* MoVC2 (P-3m1): LDA+SOC ΔH_f -0.13 eV per atom
* MoHfC (P3m1): DFT-LDA ΔH_f -0.47 eV per atom
* LiLuO2 (I41/amd): DFT (PBE) ΔH_f -2.91 eV per atom
* FeTh2Se5 (C2/c): r2SCAN meta-GGA ΔH_f -1.60 eV per atom
* ZrLiTe2 (P6_3/mmc): r2SCAN meta-GGA ΔH_f -1.13 eV per atom
* TaNiBa2O6 (Fm-3m): r2SCAN meta-GGA ΔH_f -2.71 eV per atom
* BaO (Cmcm): r2SCAN meta-GGA ΔH_f -2.73 eV per atom [measured: BaO (Fm-3m): formation enthalpy = -133.5 kcal/mol (298 K)]
* Cu2GaAlS4 (I-4): r2SCANh ΔH_f -0.89 eV per atom